Calculated properties

| crystal | symmetry | theory | remark | result |
|---|---|---|---|---|
| SbI$_{3}$ | #62 | r2SCAN+rVV10 | - | unit cell volume (16 atoms) 672.8 Å³ |
| LiPbO(OH) | #7 | r2SCAN+rVV10 | - | unit cell volume 138.6 Å³; number of atoms in the cell 10 |
| La$_{4}$CuZn | #123 | r²SCAN | - | unit cell volume (6 atoms) 180.4 Å³ |
| Zn$_{2}$NBr | #62 | MACE-MPA-0+D3(BJ) (machine-learned potential) | - | unit cell volume 289.0 Å³; number of formula units Z 4 |
| TlTaSe3 | Pnma | r²SCAN | - | unit cell volume (Z = 4) 533.2 Å³ |
| Ir$_{2}$InB | #63 | PET-OMat-S (machine-learned potential) | - | unit cell volume 225.2 Å³; number of formula units Z 4 |
| IrCu5 | C2/m | GGA-PBEsol | - | unit cell volume (12 atoms) 143.0 Å³ |
| Mg$_{3}$HgS$_{2}$Te$_{2}$ | #156 | r²SCAN | - | unit cell volume 227.3 Å³; number of atoms in the cell 8; volume per atom 28.41 Å³ |
| KCdTlCl$_{6}$ | #149 | LDA | doubtful: it relaxed to a cell whose proportions differ from the given one's by over 8% | unit cell volume 248.7 Å³; number of atoms in the cell 9 |
| Mn$_{4}$N | #221 | BLYP | doubtful | unit cell volume 54.81 Å³; number of formula units Z 1 |
| Ti$_{4}$Si$_{3}$GeSe$_{4}$ | #121 | LDA | - | unit cell volume (24 atoms) 373.7 Å³ |
| RbKLu2P2O | I4mm | r²SCAN | - | unit cell volume 347.2 Å³; number of atoms in the cell 14 |